## cubic NaVF6 [Fm-3m], element: K
r2SCAN+U results
V_avg for K intercalation: 4.68 V